First-principles data

Q: What does DFT-r2SCAN give for K4Cu3O6 in C2/m?
A: The E_form is -1.20 eV per atom.

Task: estimate the DFT-r2SCAN result for MoW₂ in P-3m1, No. 164.
Answer: average DOS within approximately ±0.2 eV of the Fermi level 0.442 states/eV per atom, Fermi-surface average of v_F 8.357 10⁵ m/s, directionally averaged bare plasma frequency 7.824 eV, basal-plane Drude plasma energy ħω_p 7.782 eV, bare c-axis plasma frequency ω_p,c 7.907 eV and bulk resistivity × MFP, directional mean 7.781 10⁻¹⁶ Ω m²

Q: What does AM05 give for Ti₂Sc₂O₇ in C2/m, No. 12 (uniaxial strain ∥ [100]: +0.75%)?
A: The calculated E_gap is 3.74 eV.

Q: What does DFT-PBEsol give for B₂AsSb in R3m, No. 160 (uniaxial strain ∥ [0001]: +1.5%)?
A: The C13 is 32.81 GPa, the C33 is 271.7 GPa, the C44 is 88.69 GPa, the strain energy E_s is 2.944 meV atom⁻¹, the axial stress under uniaxial loading (tensile positive) is 4.046 GPa and the Poisson's ratio ν_H in the Hill approximation is 0.160.